Calculations on LuNiSn in Pnma with r2SCAN yield a Re(ε) at 633 nm of 1.9 and an imaginary part of the dielectric constant at a wavelength of 633 nm of 17.
With r²SCAN+rVV10, we obtain for Ba₈As₃PI₄ in R3̄m an enthalpy of formation of -1.74 eV/atom.
Calculations on TiRuPdPt in Pmmm with AM05 yield a density of states N(E) averaged over approximately E_F ± 0.2 eV of 0.835 states/eV per atom and a mean magnitude of the group velocity on the Fermi surface of 3.630 10⁵ m/s.
Calculations on Mg2EuAs2 in P-3m1 (-1.5% biaxial strain in the (0001) plane) with PBEsol+SOC yield a density of states N(E) averaged over approximately E_F ± 0.2 eV of 1.001 states/eV per atom, a maximum site-projected spin moment of 6.535 μB and a maximum absolute local orbital moment of 0.302 μB.
With MS0, we obtain for InAl4Sb5 in R3m a V/N of 30.7 Å3/atom.
Calculations on Ru2Al3 in I4/mmm with r2SCAN yield a V/N of 13.5 Å3/atom.
With r²SCAN+U, we obtain for Sr₆YCr(BO₃)₆ in R3̄ an electron effective mass in the ab plane of 8.4 m0 and an electron effective mass along [001] of 16 m0.
Calculations on CsAg₇S₄ in P4/n with r²SCAN shifted to the HSE06 gap yield a calculated offset of the absorption onset above the band gap of 0.08 eV, an E_onset (direct absorption, α = 10/μm) of 2.54 eV, a linear absorption coefficient (direct transitions, 589 nm) of 4.6 per μm and an ideal solar cell efficiency η (thickness L = 0.5 μm, direct absorption) of 28.4 %.
Calculations on CeAu₄Cd₂ in I4/mmm with r2SCAN yield a plasma energy of 4.40 eV, a √⟨v_F²⟩ of 5.89 ×10⁵ m/s, a product of resistivity and mean free path of 16.0 ×10⁻¹⁶ Ω m², a minimum plasma energy ħω_p of 4.28 eV, a highest plasma frequency ω_p in any direction of 4.63 eV and a ρλ product along the best axis of 15.1 ×10⁻¹⁶ Ω m².
Calculations on MgAg₅ in C2/m with r2SCAN yield a Re(ε) at 633 nm of -18 and an imaginary part of the dielectric constant at a wavelength of 633 nm of 2.2.
With PBEsol, we obtain for Rh2CoNiAl4 in P4/mmm a density of states N(E) averaged over approximately E_F ± 0.2 eV of 0.410 states/eV per atom.
With HSE06+D3, we obtain for IrSF in P3m1 (at 6 GPa) a V/N of 14.1 Å3/atom.
Calculations on K2MnSn3O8 in R3m with r²SCAN+U yield a Curie-Weiss temperature θ_CW of -10 K.
Calculations on a Sc-on-Cu antisite defect in CuScS₂ in P3m1 (in the growth that favours it most) with r²SCAN with HSE06 band edges (remark: further charges may be stable) yield a ΔE_f(q = +2) with the Fermi energy at the VBM of 0.24 eV.
Calculations on Ca₃HfGeO₇ in I4mm with r2SCAN yield an electron band mass of 0.54 m0.
With LDA, we obtain for GeI₃ in R3̄ (on the lattice of SiI3) a calculated energy gap of 1.83 eV.
With r2SCAN, we obtain for Na₃Sr₂TaO₆ in C2/m (at 300 K) a frequency below which phonons contribute 50% of κ_L in 100 nm grains of 63 cm-1 and a frequency below which phonons contribute 90% of κ_L in 100 nm grains of 181 cm-1.
Calculations on SrAg₂Zn₂ (100) in P4/nmm (8.9 Å film) with HISS yield a calculated energy gap of 0.00 eV.
Calculations on CaMgTl in P-62m with r²SCAN, for the best-conducting or the mean polarisation (remark: above a zero of ε1 at 1.29 eV that is too damped to count) yield a lowest plasmon energy (best-conducting or mean polarization) of 10.58 eV.
With r2SCAN, we obtain for the (110) surface of YAlC in Cmcm (16.2 Å film) a mean nearest-neighbour (NN) spacing of 2.154 angstrom, a geometric slab thickness excluding atomic radii of 15.35 angstrom and a shortest interatomic distance d_min of 1.970 angstrom.
Calculations on PbSn2Mg2Te5 in I4mm with PET-OMat-S (machine-learned potential) yield a V/N of 31.2 Å3/atom.
Calculations on RhSnTe in P2₁/c with PBEsol yield an enthalpy of formation of -0.52 eV/atom.
Calculations on NaSrInBr₄ in Imma with r²SCAN + spin-orbit coupling yield a valence-band spin splitting of 0.00 meV, a valence-band spin-splitting constant of 0.00 eV Å, a CB spin splitting of 0.00 meV and a k-linear conduction-band spin-splitting coefficient of 0.00 eV Å.
With rVV10, we obtain for a two-dimensional structure of TiSn₄Se₁₀ in C2/m (2 layers) a density of states N(E) averaged over approximately E_F ± 0.2 eV of 0.197 states/eV per atom.